formula  space group  theory  magnetic moment per formula unit [μB]
Eu2LuS3  P-3m1  DFT-r2SCAN  0.00
Cs2GeTeSe2  C2/m  r²SCAN+rVV10  0.00